DFT results

We ran r²SCAN on ordered In0.5Al0.5N (P3m1) (at 4 GPa) and found that its calculated direct gap Eg,dir is 1.444 eV. As measured, In0.5Al0.5N (alloy, wurtzite, P63mc) has an optical gap of 2.56 eV (film, sputtered on sapphire, degenerate n-type 10^20-10^21 cm-3, Burstein-Moss shifted).
When BaMgTe2 (Pnma) is calculated with r2SCAN+rVV10, the one-dimensional rms displacement of Ba atoms at 298 K is 0.120 Å, the one-dimensional rms displacement of Mg atoms at 298 K is 0.160 Å and the one-dimensional rms displacement of Te atoms at 298 K is 0.115 Å.
When Mg2Pd5Ag3Au2 (Cm) is calculated with PET-OMat-S (machine-learned potential), the volume per atom is 16.5 Å3/atom.
We ran r²SCAN on scheelite-type NaLaMo2O8 (I-4) and found that its average electron effective mass is 3.00 mₑ.
When In2(BF4)F (Cm) is calculated with r2SCAN+rVV10, the elastic modulus c44 is 10.5 GPa, the elastic modulus c55 is 8.4 GPa, the elastic modulus c66 is 9.7 GPa, the elastic modulus c15 is 0.3 GPa, the elastic modulus c25 is -1.2 GPa and the elastic modulus c35 is 6.7 GPa.
We ran r2SCAN shifted to the HSE06 gap on Rb2Na2CeO4 (C2/m) and found that its direct absorption onset at α = 1 μm⁻¹ is 3.92 eV, its calculated absorption onset relative to the band gap is 0.23 eV, its direct absorption onset at α = 10 μm⁻¹ is 4.10 eV, its direct contribution to the absorption coefficient at 589 nm is 0.00 per μm and its ideal PCE at 0.5 μm absorber thickness (direct transitions only) is 0.1 %.
We ran r2SCAN+rVV10 on FrRb2Au3Sb2 (R-3m) and found that its specific heat cv at 298 K is 0.160 J/(g K).
When SrBeNpN3 (P2_1/m) is calculated with r²SCAN, the hole effective mass along b is 15 mₑ.
When Sr3MgSi2O8 (C2/c) (at 300 K) is calculated with r²SCAN, the median phonon MFP for thermal transport is 4.1 nm, the median phonon group velocity (heat-carrying modes) is 2.5 km/s and the κ-weighted median phonon relaxation time is 1.8 ps.
We ran r2SCAN+rVV10 on Eu3In2P4 (Pnnm) and found that its bulk elastic modulus is 54 GPa.
We ran r²SCAN on Ba2SrAu2 (P4/mbm) and found that its shear modulus G is 11.1 GPa, its Young's modulus of elasticity is 29.4 GPa, its Poisson ratio (ν) is 0.32, its theoretical density is 6.98 g/cm^3, its B is 27.1 GPa and its Ranganathan–Ostoja-Starzewski anisotropy index is 0.31.
We ran PET-MAD-S 1.6 (machine-learned potential) on ZnPtSb (F-43m) (remark: without LO-TO splitting) and found that its highest Γ-point phonon frequency is 151 1/cm.